DFT results

Compound & Symmetry & System & expt. & Functional & Remark & Result \\
\hline
SrYF5 & C2/c & interstitial H, in the growth that favours it most & - & r2SCAN with HSE06 band edges & - & formation energy with Fermi level at valence band top (charge +1) -3.62 eV; formation energy with Fermi level at valence band top (charge 0) 3.55 eV; formation energy with Fermi level at valence band top (charge -1) 8.78 eV \\
Cr₂NiO₂₄P₆Ti₃ & P1 & - & - & r2SCAN+U & - & volume 12 Å³/atom \\
AlN & - & aluminum-site lithium next to aluminum-site beryllium & - & HSE06 & - & transition level above valence band (+1/0) 0.43 eV; transition level below conduction band (+1/0) 5.17 eV; transition level above valence band (0/-1) 0.95 eV; transition level below conduction band (0/-1) 4.65 eV; transition level above valence band (-1/-2) 1.59 eV; transition level below conduction band (-1/-2) 4.01 eV \\
In2Se2S & C2/m & - & - & r2SCAN+rVV10 and r2SCAN & - & strongest Raman line 82 cm-1; strongest Raman line percent of area 29; strongest Raman line efficiency 3200 ×10⁻⁹ per cm per sr; total Raman efficiency 11000 ×10⁻⁹ per cm per sr; mean electronic permittivity 6.89 \\
Mn₃Nb₂Sc & P4/mmm & - & - & r2SCAN & - & field gradient Vzz (Sc) -4.23 ×10²¹ V/m²; field gradient's asymmetry (Sc) 0.00; quadrupole coupling size (Sc) 22.5 MHz; highest NQR line (Sc) 4.82 MHz; field gradient Vzz (Nb) 4.07 ×10²¹ V/m²; field gradient's asymmetry (Nb) 0.00 \\
Al₄La₂Pd₃Si & P-4m2 & - & - & r2SCAN & - & field gradient Vzz (La) 6.82 ×10²¹ V/m²; field gradient's asymmetry (La) 0.84; quadrupole coupling size (La) 34.0 MHz; highest NQR line (La) 6.73 MHz; field gradient Vzz (Si) -4.24 ×10²¹ V/m²; field gradient's asymmetry (Si) 0.00 \\
olivine-type Lu₂S₄Zn & - & - & - & r2SCAN & - & density 5.68 g/cm³; energy above competing phases 12 meV/atom; cohesive energy 5.06 eV/atom \\
Ga7Se10 & R32 & Se vacancy, site 9d at 0.59 0 0 & - & r2SCAN+rVV10 with HSE06 band edges & further charges may be stable & zero phonon line (hole capture at charge -1) 1.45 eV; relaxation energy (hole capture at charge -1) 0.30 eV; mean phonon energy (hole capture at charge -1) 21 meV; lower bound on the Huang Rhys factor (hole capture at charge -1) 14.0; classical barrier to nonradiative capture (hole capture at charge -1) 1.11 eV; emission peak if radiative (hole capture at charge -1) 1.15 eV \\
BPS₄ & I222 & - & - & r2SCAN+rVV10 & - & highest phonon frequency 747 cm-1; highest longitudinal phonon frequency at gamma 747 cm-1; mean phonon frequency 345 cm-1; Debye temperature of the mean phonon frequency 661 K; widest phonon gap 53 cm-1; zero point energy 64.1 meV/atom \\
Dy₂Hf₂Mo₇O₂₈ & C2/c & - & - & r2SCAN & - & hole mass (at 3° from c) 5.7 m_e; hole mass (at 3° from the normal to the bc plane) 45 m_e \\
C₁₁H₁₃Cl₂N₃OPt & P-1 & - & - & r2SCAN+rVV10 & - & hole mass (at 3° from b) 10 m_e \\
fluorine on an interstitial interface site of a NiSi(100) film on Si(111) & - & 1.3·10¹⁴ at./cm² & - & HSE06 & another sort of site lies lower; the contact is strongly strained; an idealized interface; the same calculation in r2SCAN failed its lab check & segregation energy (from the interior of Si) -1.35 eV; segregation energy (from the interior of NiSi) -2.93 eV; partition energy (inside NiSi less inside Si) 1.58 eV \\
Pt₂TiZn & I4/mmm & - & - & r2SCAN & - & nearest neighbours (Pt–Zn) 2.72 Å; nearest neighbours (Ti–Pt) 2.72 Å \\
ordered CuAlTe₁.₅S₀.₅ & C2 & sulfur-site fluorine, at the defect's most favorable μ limit & - & r2SCAN+rVV10 with HSE06 band edges & - & formation energy with Fermi level at valence band top (charge +1) 1.48 eV; formation energy with Fermi level at valence band top (charge 0) 2.98 eV; formation energy with Fermi level at valence band top (charge -1) 4.01 eV \\
Ir(111) grown on VH₂(111) & - & - & - & r2SCAN+rVV10 & - & work of separation 3.38 J/m²; shortest distance across 1.74 Å; contact potential 1.10 eV \\
CuLaPt₂Ti & I-4m2 & - & - & r2SCAN & - & electrons per atom (filled shells, La 5d) 2.2; band centre from the Fermi level (filled shells, La 5d) -2.86 eV; electrons per atom (filled shells, La 4f) 0.2; band centre from the Fermi level (filled shells, La 4f) -2.44 eV; electrons per atom (filled shells, Ti 3d) 2.8; band centre from the Fermi level (filled shells, Ti 3d) -2.31 eV \\
GaInO₄Zn & R3m & - & GaInO4Zn (amorphous): electron mobility 20.8 cm²/(V s) (7.7e+19 carriers per cm³, 298 K, Hall mobility, n-type, nominal target composition, film Zn content differs, van der Pauw), electron mobility 10 cm²/(V s) (298 K, film deposited at room temperature) & PBEsol on HSE06 bands + SOC & - & electron mobility at 300 K (mean over directions) 328.7 cm²/(V s); electron mobility at 300 K (in the basal plane) 347.4 cm²/(V s); electron mobility at 300 K (along c) 291.5 cm²/(V s); electron mobility at 300 K (in the strained plane, on average) 319.4 cm²/(V s); electron mobility at 300 K (normal to the strained plane) 347.4 cm²/(V s) \\
CdHgSe₆Zn₄ & P3m1 & - & - & HSE06 & - & lowest optical phonon at the zone centre (negative if imaginary) 22.88 cm⁻¹ \\
La₂NiSn & Pnma & - & - & r2SCAN & - & unscreened plasma energy of free electrons 1.42 eV; least unscreened plasma energy over polarisations 1.26 eV; lowest plasmon 12.32 eV; sunlight absorbed by an opaque piece 48 %; daylight through a 10 nm film 28 %; width of hyperbolic range 0.00 eV \\
Tl2ZnNp3O12 & P-1 & - & - & r2SCAN+U & - & other spins edge below the valence band top 0.11 eV; other spins edge above the conduction band bottom 0.01 eV \\
GaMn₂Pd₄Sb & P4/mmm & - & - & Meep, on r2SCAN & - & contrast of the mask's dense lines 96.0 %; mask's difference in best focus between two pitches 6.3 nm \\
Ir₉Mn₂Ru & P4/mmm & 99Ru Mössbauer spectroscopy & - & r2SCAN & - & isomer shift against Ru metal (Ru) -0.17 mm/s; quadrupole coupling (Ru) -0.02 mm/s \\
BaO₆Pa₂ & P-3m1 & - & - & r2SCAN & - & electron mass (in the ab plane) 8.8 m_e; electron mass (along c) 19 m_e \\
Cr₂N₂Nb & P-3 & double counting: fixed, bands: r2scan, kelvin: 600 & - & r2SCAN+DMFT at 600 K with a fixed double counting & - & magnetic ions' share of the states at the poorer edge of the gap by DMFT, taken as 0 if there is no gap or a wide band sets it 0.00 % \\